Computed values

compound, symmetry, case, functional, remark, result
(001) monoclinic K2MnP2S6 surface, No. 14, "terminated by 2 S, with P beneath, from the bulk band edges", r²SCAN+rVV10, -, surface ionization potential (IP) 5.68 eV
(100) orthorhombic BaY2NiO5 surface, No. 71, "BaY2NiO5-terminated, with BaY2NiO5 beneath, from the bulk band edges", r²SCAN+U, -, surface ionization potential (IP) 4.00 eV
HgCd2S3, Cc, "(13-3) surface, ending in HgCd2S3 over HgCd2S3, from the bulk band edges", r²SCAN+rVV10, -, surface ionization potential (IP) 6.14 eV
(11-20) rhombohedral Mg2Pb2SnS5 surface, No. 160, 7.9 Å thick film, GGA-PBEsol, "doubtful: the cells may differ in a second way, such as a distortion that only some of them made, so their differences needn't come from the stated change", surface ionization potential (IP) 4.88 eV
(100) monoclinic Al(OH)2I·2H2O surface, No. 15, "terminated by a half-occupied layer of H, with H beneath, from the bulk band edges", HSE06 hybrid DFT, -, surface ionization potential (IP) 6.26 eV
(001) tetragonal LaAgTiO4 surface, No. 129, "Ag-terminated, with O beneath, from the bulk band edges", HSE06 hybrid DFT, -, surface ionization potential (IP) 6.40 eV
monoclinic ScInS3, No. 11, "2D sheet, N = 2 layers", DFT-LDA, -, surface ionization potential (IP) 6.42 eV
(10-10) trigonal BiTiTaO6 surface, No. 163, "terminated by Ti (out of TiTa), with a half-occupied layer of O, a half-occupied layer of O, Ta (out of TiTa) and Bi2O4 beneath, from the bulk band edges", HSE06 hybrid DFT, -, surface ionization potential (IP) 5.94 eV
(100) monoclinic Li3Ba2TaN4 surface, No. 15, "Li-terminated, with Ba beneath, from the bulk band edges", r2SCAN meta-GGA, -, surface ionization potential (IP) 2.71 eV
Bi3GaS6, Cmc21, "(130) surface, ending in S over BiS, from the bulk band edges", r²SCAN+rVV10, -, surface ionization potential (IP) 5.90 eV
(001) orthorhombic Ca2PN3 surface, No. 64, 5.6 Å thick film, DFT-LDA, -, surface ionization potential (IP) 4.41 eV
(001) tetragonal BeCdGe2As4 surface, No. 82, "terminated by a half-occupied layer of As, with BeGe beneath, from the bulk band edges", r2SCAN meta-GGA, -, surface ionization potential (IP) 5.28 eV
(001) triclinic C14H6K2O18Tb2 surface, No. 2, "K-terminated, with O beneath, from the bulk band edges", HSE06 hybrid DFT, 4f levels left out, surface ionization potential (IP) 7.53 eV
(01-12) rhombohedral Ag2Nb4O11 surface, No. 167, "terminated by 0.5 O (out of AgO), with a half-occupied layer of NbO, AgO0.5 (out of AgO) and O beneath, from the bulk band edges", HSE06 hybrid DFT, -, surface ionization potential (IP) 8.74 eV
(010) monoclinic FrAsH surface, No. 12, 8.6 Å thick film, HSEsol, -, surface ionization potential (IP) 2.77 eV
(100) monoclinic In2Al3P5 surface, No. 5, 8.9 Å thick film, GGA-PBEsol, -, surface ionization potential (IP) 4.67 eV
(210) tetragonal Cd5OS4 surface, No. 82, -, r²SCAN+rVV10, -, surface ionization potential (IP) 6.20 eV
La4CoCl5, C2/m, "(100) surface, 16.0 Å film", OFR2, -, surface ionization potential (IP) 2.50 eV
(211) tetragonal Cu2ScO4 surface, No. 88, "O-terminated, with ScO beneath, from the bulk band edges", r2SCAN meta-GGA, -, surface ionization potential (IP) 5.38 eV
Sr2Ga2S5, Pbca, "(001) surface, ending in Sr over S, from the bulk band edges", r2SCAN meta-GGA, -, surface ionization potential (IP) 4.70 eV
CuTe2I, P21/c, "(001) surface, ending in I over 2 Te, from the bulk band edges", HSE06 hybrid DFT, -, surface ionization potential (IP) 5.75 eV
Na3Sr3Sb2Bi, -, "(10-10) film, about 14 Å thick (on the ordered crystal's own axes), with Ca for the outermost Sr", GGA-PBEsol, -, ionization potential (IP) 3.24 eV
(130) orthorhombic Ba2BiAlS5 surface, No. 36, "S-terminated, with 2 S and S beneath, from the bulk band edges", r²SCAN+rVV10, -, surface ionization potential (IP) 5.85 eV
(010) orthorhombic InGaAs2 surface, No. 26, 14.4 Å thick film, MGGAC, -, surface ionization potential (IP) 5.40 eV